DFT results

| formula | symmetry | method | result |
|---|---|---|---|
| Ca$_4$Pd$_3$Si | Pmm2, #25 | r²SCAN | stiffness matrix element C$_{11}$ 55.6 GPa; stiffness matrix element C$_{12}$ 42.1 GPa; stiffness matrix element C$_{13}$ 35.3 GPa; stiffness matrix element C$_{22}$ 77.9 GPa; stiffness matrix element C$_{23}$ 37.7 GPa; stiffness matrix element C$_{33}$ 72.1 GPa |
| La4Sb2N2Se | C2/m | r2SCAN+rVV10 | stiffness matrix element C$_{46}$ -2.0 GPa |
| LiSrP | P6$_3$/mmc, #194 | r²SCAN | stiffness matrix element C$_{11}$ 110 GPa; stiffness matrix element C$_{12}$ 20.6 GPa; stiffness matrix element C$_{13}$ 23.9 GPa; stiffness matrix element C$_{33}$ 77.6 GPa; stiffness matrix element C$_{44}$ 40.1 GPa |
| ZnMn2CrO6 | P1 | r2SCAN+U | stiffness matrix element C$_{11}$ 340 GPa; stiffness matrix element C$_{12}$ 165 GPa; stiffness matrix element C$_{13}$ 131 GPa; stiffness matrix element C$_{22}$ 333 GPa; stiffness matrix element C$_{23}$ 128 GPa; stiffness matrix element C$_{33}$ 291 GPa |
| W3MoB4 | Imm2 | r²SCAN | stiffness matrix element C$_{11}$ 592 GPa; stiffness matrix element C$_{12}$ 231 GPa; stiffness matrix element C$_{13}$ 229 GPa; stiffness matrix element C$_{22}$ 597 GPa; stiffness matrix element C$_{23}$ 229 GPa; stiffness matrix element C$_{33}$ 606 GPa |
| Al$_2$Te$_5$ | C2/m, #12 | r2SCAN+rVV10 | stiffness matrix element C$_{46}$ -1.8 GPa |
| SrAgF4 | C2/m | r²SCAN | stiffness matrix element C$_{11}$ 81.2 GPa; stiffness matrix element C$_{12}$ 29.9 GPa; stiffness matrix element C$_{13}$ 40.5 GPa; stiffness matrix element C$_{22}$ 84.5 GPa; stiffness matrix element C$_{23}$ 34.0 GPa; stiffness matrix element C$_{33}$ 101 GPa |
| IrSe2 | Pnma | r²SCAN | stiffness matrix element C$_{44}$ 48.6 GPa; stiffness matrix element C$_{55}$ 75.5 GPa; stiffness matrix element C$_{66}$ 63.5 GPa |
| Sc$_4$Ni$_2$IrZn | R$\bar{3}$m, #166 | r²SCAN | stiffness matrix element C$_{11}$ 188 GPa; stiffness matrix element C$_{12}$ 86.2 GPa; stiffness matrix element C$_{13}$ 79.7 GPa; stiffness matrix element C$_{33}$ 186 GPa; stiffness matrix element C$_{44}$ 52.6 GPa; stiffness matrix element C$_{14}$ -3.1 GPa |
| AgCuZnSiTe$_4$ | I$\bar{4}$, #82 | r2SCAN+rVV10 and r2SCAN | stiffness matrix element C$_{16}$ -0.3 GPa |
| TiTaW | P3m1, #156 | r²SCAN | stiffness matrix element C$_{11}$ 301 GPa; stiffness matrix element C$_{12}$ 176 GPa; stiffness matrix element C$_{13}$ 139 GPa; stiffness matrix element C$_{33}$ 301 GPa; stiffness matrix element C$_{44}$ 86.1 GPa; stiffness matrix element C$_{14}$ -2.8 GPa |
| Sc$_3$GeS$_2$ | P$\bar{3}$m1, #164 | r²SCAN | stiffness matrix element C$_{11}$ 162 GPa; stiffness matrix element C$_{12}$ 47.9 GPa; stiffness matrix element C$_{13}$ 58.6 GPa; stiffness matrix element C$_{33}$ 153 GPa; stiffness matrix element C$_{44}$ 74.0 GPa; stiffness matrix element C$_{14}$ 16.5 GPa |
| L10 manganese aluminum | - | r²SCAN | stiffness matrix element C$_{11}$ 230 GPa; stiffness matrix element C$_{12}$ 21.6 GPa; stiffness matrix element C$_{13}$ 67.4 GPa; stiffness matrix element C$_{33}$ 119 GPa; stiffness matrix element C$_{44}$ 123 GPa; stiffness matrix element C$_{66}$ 72.9 GPa |
| Nb2WSeS5 | Cm | r2SCAN+rVV10 | stiffness matrix element C$_{11}$ 203 GPa; stiffness matrix element C$_{12}$ 57.7 GPa; stiffness matrix element C$_{13}$ 7.8 GPa; stiffness matrix element C$_{22}$ 205 GPa; stiffness matrix element C$_{23}$ 7.4 GPa; stiffness matrix element C$_{33}$ 50.8 GPa |
| Ba$_3$Si$_2$As$_4$ | C2/c, #15 | r2SCAN+rVV10 | stiffness matrix element C$_{46}$ -0.4 GPa |
| MnRhVSe4 | P1 | r²SCAN | stiffness matrix element C$_{24}$ -5.5 GPa; stiffness matrix element C$_{25}$ -4.2 GPa; stiffness matrix element C$_{26}$ 0.1 GPa; stiffness matrix element C$_{34}$ -0.6 GPa; stiffness matrix element C$_{35}$ -3.1 GPa; stiffness matrix element C$_{36}$ -1.3 GPa |